{"formula": "triclinic C32H28F6N8O4Zn", "sg": "P-1", "xc": "r²SCAN+rVV10 with HSE06 band edges", "remark": "Its two limits cross in one growth, so at every Fermi level some native defect's formation energy is below zero, and by these energies the crystal would disorder or decompose in that growth", "n-type pinning energy below the conduction band minimum [eV]": 2.76}
{"formula": "triclinic AgC3N2H6S", "sg": "P-1", "xc": "r²SCAN+rVV10 with HSE06 band edges", "n-type pinning energy below the conduction band minimum [eV]": 1.94}
{"formula": "rhombohedral Mg3TeO6", "sg": "R-3", "xc": "r²SCAN with HSE06 band edges", "remark": "only lower bounds", "n-type pinning energy below the conduction band minimum [eV]": 0.52}
{"formula": "orthorhombic HgPbP14", "sg": "Pnma", "xc": "r²SCAN with HSE06 band edges", "n-type pinning energy below the conduction band minimum [eV]": 0.35}